Formula & Symmetry & Functional & Result \\
\hline
PtAsS & P2$_1$3, cubic & WC & cell volume (Z = 4) 211.3 Å³ \\
NaSr$_7$Cu$_4$(AsO$_4$)$_7$(SO$_4$) & Pm, monoclinic & r2SCAN+U & cell volume 788.8 Å³; number of formula units Z 1 \\
ordered Sn$_{0.1875}$Si$_{0.125}$Ge$_{0.6875}$ & Pm, monoclinic & SevenNet-l3i5 (machine-learned potential) & cell volume 407.3 Å³; number of atoms in the cell 16 \\
CdSnO$_3$ & Pnma, orthorhombic & DFT (PBE) & cell volume (20 atoms) 257.3 Å³ \\
MgCd$_2$BiClI$_2$ & Pm, monoclinic & DFT (PBEsol) & cell volume (Z = 1) 266.4 Å³; volume per atom 38.06 Å³ \\
SnCl$_4$ & P2/c, monoclinic & r2SCAN+D3(BJ) & cell volume 265.6 Å³; number of formula units Z 2 \\
TiNbRu$_4$Al$_2$ & R$\bar{3}$m, rhombohedral & DFT (PBE) & cell volume (hexagonal axes, Z = 3) 346.9 Å³ \\
Al6N3PAs2 & P31m & hybrid DFT (HSE06) & cell volume (Z = 1) 186.7 Å³ \\
BiMnO$_3$ & R3, rhombohedral & r2SCAN+U & cell volume (hexagonal axes, 30 atoms) 372.9 Å³ \\
Ge3Si5 & Cm & DFT (r2SCAN) & cell volume 350.9 Å³; number of atoms in the cell 16; volume per atom 21.93 Å³ \\
Ta$_4$Rh & I4/m, tetragonal & DFT (PBEsol) & cell volume (10 atoms) 167.7 Å³ \\
GaB$_2$P$_3$O$_{12}$ & I$\bar{4}$, tetragonal & DFT (r2SCAN) & cell volume 1251 Å³; number of atoms in the cell 108 \\
NiTeSe$_5$ & P2$_1$/m, monoclinic & r2SCAN+rVV10 & cell volume 1005 Å³; number of formula units Z 6 \\
cobaltite (CoAsS) & - & DFT (r2SCAN) & cell volume 172.0 Å³; number of atoms in the cell 12 \\
ZrScFe$_7$ & Cm, monoclinic & SevenNet-l3i5 (machine-learned potential) & cell volume 245.5 Å³; number of formula units Z 2 \\
Pd$_3$Cu$_3$Au$_2$ & Cmmm, orthorhombic & PET-OMAD-S (machine-learned potential) & cell volume 223.9 Å³; number of atoms in the cell 16 \\